Formula & Symmetry & Method & Result \\
\hline
TiV$_{4}$Mo$_{5}$ & P4/mmm & r²SCAN & energy above the hull (EAH) 28 meV atom⁻¹; cohesive energy of the solid 5.25 eV atom⁻¹; electronic density of states at the Fermi level N(E$_{F}$) 0.91 per eV per atom; bare Sommerfeld coefficient 21.3 mJ/(mol K²); crystal density 8.35 g/cm3 \\
CoGa$_{2}$VTe$_{6}$ & R$\bar{3}$m & PET-OMat, harmonic, at constant volume, on a structure that the potential relaxed and DFT didn't & harmonic vibrational heat capacity at T = 298 K using a machine-learning force field (MLFF) 240 J/(mol K) \\